DFT results

| Crystal | Space group | System | expt. | Theory | Remark | Result |
|---|---|---|---|---|---|---|
| La2SnO5 | C2/c | - | - | r²SCAN+rVV10 | - | density 5.74 g/cm³; energy above competing phases 175 meV/atom; cohesive energy 6.25 eV/atom |
| SnIr₂Sr₂ | C2/c, no. 15 | - | - | DFT-r2SCAN | - | states at the Fermi level 0.19 per eV per atom |
| CrYC₂ | P6₃/mmc, no. 194 | - | - | DFT-r2SCAN | - | plasma frequency 3.03 eV; rms Fermi velocity 3.33 ×10⁵ m/s; resistivity times mean free path 18.5 ×10⁻¹⁶ Ω m²; lowest plasma frequency 2.44 eV; highest plasma frequency 3.28 eV; resistivity times mean free path along best axis 15.4 ×10⁻¹⁶ Ω m² |
| MoYN₃ | Pmc2₁, no. 26 | - | - | DFT-r2SCAN | - | isochoric specific heat at 298 K 0.405 J/(g K) |
| LaSb₃Te₆ | P2₁/m, no. 11 | N_Te defect, 2e position (0.6, 0.25, 0.92), grown under conditions most conducive to this defect | - | r²SCAN+rVV10 with HSE06 band edges | - | formation energy with Fermi level at valence band top (charge 0) 2.27 eV; formation energy with Fermi level at valence band top (charge -1) 2.27 eV |
| C12H12CaN2O8 | P21/c | - | - | r²SCAN+rVV10 | - | elastic constant (C46) 6.4 GPa |
| Li6Sn4O11 | P-1 | - | - | DFT-r2SCAN | - | mean Bader basin volume (Li) 3.2 Å³; mean Bader basin volume (Sn) 9.9 Å³; mean Bader basin volume (O) 15.1 Å³ |
| BiCa₈As₅ | I4̄, no. 82 | - | - | r²SCAN+rVV10 | - | states at the Fermi level per eV per atom of its element (Ca 3d) 0.25; states at the Fermi level per eV per atom of its element (Bi 6s) 0.004; states at the Fermi level per eV per atom of its element (Bi 6p) 2.21; states at the Fermi level per eV per atom of its element (As 4s) 0.006; states at the Fermi level per eV per atom of its element (As 4p) 0.84 |
| CuSeO3 | Pbca | - | CuSeO3 (phase not stated): band gap = 3.9 eV | r²SCAN+U | - | calculated band gap 1.88 eV |
| AuCu3-type ScIn3 | Pm-3m | - | - | DFT-r2SCAN | - | mean phonon frequency (Sc) 159 cm-1; mean phonon frequency (In) 97 cm-1 |
| AlKSi₃O₈ | P1̄, no. 2 | - | - | DFT-HSE06 | - | calculated band gap 6.87 eV |
| BeHg3S4 | I-42m | - | - | DFT-r2SCAN | - | lowest optical phonon at the zone centre (negative if imaginary) 27.52 cm⁻¹ |
| tin difluoride | Cc, no. 9 | - | SnF2 (C2/c): cohesive energy = 3.81 eV per atom (heats of formation), formation enthalpy = -648.5 kJ/mol, or -2.24 eV/atom (298.15 K); SnF2 (monoclinic, C2/c): density = 4.8749 g/cm³ (single crystal, 293 K, buoyancy) | r²SCAN+rVV10 | - | energy above hull 38 meV/atom; cohesive energy 4.15 eV/atom; density 5.08 g/cm³; formation energy with spin-orbit coupling -2.396 eV/atom |
| GaCu₂Cl₆ | C2/m, no. 12 | - | - | r²SCAN+U+rVV10 | - | volume 24.0 Å³ per atom |
| Sr2PtSe | P4/mmm | - | - | DFT-r2SCAN | doubtful | hole mass (harmonic mean over directions) 0.400 m_e |
| TcO₅S | C2/c, no. 15 | - | - | DFT-r2SCAN | - | electrons per atom (filled shells, Tc 4d) 4.7; band centre from the valence band top (filled shells, Tc 4d) -3.87 eV; electrons per atom (filled shells, S 3p) 1.2; band centre from the valence band top (filled shells, S 3p) -9.08 eV; electrons per atom (filled shells, O 2p) 4.7; band centre from the valence band top (filled shells, O 2p) -5.39 eV |
| CsTaN2O8 | C2/m | - | - | DFT-r2SCAN | - | onset of strong absorption (10 per μm) 3.745 eV; reflectance at 589 nm 11.68 %; refractive index at 589 nm 2.039; extinction coefficient at 589 nm 0.001; refractive index at 193 nm 1.770; extinction coefficient at 193 nm 0.508 |
| Cr3Si-type RhNb₃ | - | Mo_Rh defect, on 1 of 8 sublattice sites | - | DFT-PBEsol | doubtful | substitution energy 1.07 eV |
| Pt₃Hf₃Mg₂ | P6₃/mcm, no. 193 | - | - | DFT-r2SCAN | - | electrons per atom (filled shells, Hf 5d) 3.0; band centre from the Fermi level (filled shells, Hf 5d) -2.63 eV; electrons per atom (filled shells, Pt 5d) 9.0; band centre from the Fermi level (filled shells, Pt 5d) -4.08 eV |
| LaRbSe₄ | P4/nbm, no. 125 | 300 K | - | r²SCAN+rVV10 | - | median speed (heat carriers along the worst direction) 1.2 km/s; median lifetime (heat carriers along the worst direction) 13 ps |
| InPdHo | P6̄2m, no. 189 | - | - | DFT-r2SCAN | - | volume 21.4 Å³ per atom |
| LiAu₃Lu₄ | P4/mmm, no. 123 | - | - | PET-OMat-S (machine-learned potential) | - | shear modulus (Hill average) 26.39 GPa; Young's modulus (Hill average) 69.27 GPa; elastic constant C11 98.84 GPa; elastic constant C12 57.13 GPa; elastic constant C13 46.51 GPa; elastic constant C33 70.18 GPa |
| PdNi₂O₄ | Cmmm, no. 65 | 600 K | - | r²SCAN+U | - | lattice thermal conductivity (a) 5.6 W/(m K); lattice thermal conductivity (b) 5.3 W/(m K); lattice thermal conductivity (c) 13 W/(m K) |
| InAu₂Mg₂Sr | P3̄m1, no. 164 | - | - | DFT-r2SCAN | - | elastic constant (C11) 105 GPa; elastic constant (C12) 48.3 GPa; elastic constant (C13) 33.7 GPa; elastic constant (C33) 54.3 GPa; elastic constant (C44) 24.3 GPa; elastic constant (C14) 3.5 GPa |
| TiPt₂O₆(110) | P4₂/mnm, no. 136 | - | - | DFT-r2SCAN | - | work function 6.81 eV |
| Cs2KRhCl6 | Fm-3m | neutral Cs vacancy, 40-atom cell, from the pure elements | - | DFT-r2SCAN | - | formation energy 5.14 eV |
| CoNi₂Ge | P4/mmm, no. 123 | - | - | DFT-r2SCAN | - | nearest neighbours (Co–Ge) 2.52 Å; nearest neighbours (Ni–Ni) 2.52 Å |
| BaMgSbF | P4/nmm | - | - | G₀W₀@r²SCAN | - | calculated excess of the least direct gap over the band gap by G0W0, before the exciton 0.00 eV |
| InZrSc₂ | P4/mmm, no. 123 | under biaxial strain of -1% in the (001) plane | - | PET-OMAD-S (machine-learned potential) | doubtful: it relaxed to a cell whose proportions differ from the given one's by over 8% | volume 22.1 Å³ per atom |
| SrGaTaO5 | C2/c | Ga vacancy, in the growth that favours it most | - | r²SCAN with HSE06 band edges | further charges may be stable | formation energy with Fermi level at valence band top (charge -3) 10.32 eV |
| YVO4 | I41/amd | -1.5% biaxial strain in the (001) plane | - | TM | - | energy relative to the unstrained cell 5.515 meV/atom; mean in-plane stress, positive in tension -4.137 GPa |
| Ti₂ZrMg₃N₆ | C2/m, no. 12 | - | - | DFT-r2SCAN | - | mean Bader basin volume (Mg) 4.7 Å³; mean Bader basin volume (Zr) 10.0 Å³; mean Bader basin volume (Ti) 7.4 Å³; mean Bader basin volume (N) 14.2 Å³ |